DFT results

compound; symmetry; functional; result
RbZnBr₃; Cmc2₁, orthorhombic; r2SCAN+rVV10; "electrons per atom (filled shells, Rb 4p) 6.0; band centre from the valence band top (filled shells, Rb 4p) -9.31 eV; electrons per atom (filled shells, Zn 3d) 10; band centre from the valence band top (filled shells, Zn 3d) -5.38 eV; electrons per atom (filled shells, Br 4p) 5.7; band centre from the valence band top (filled shells, Br 4p) -1.23 eV"
BaY2TiN4; Cmcm; DFT (r2SCAN); "field gradient Vzz (Ti) 5.02 ×10²¹ V/m²; field gradient's asymmetry (Ti) 0.39; quadrupole coupling size (Ti) 30.0 MHz; highest NQR line (Ti) 6.32 MHz"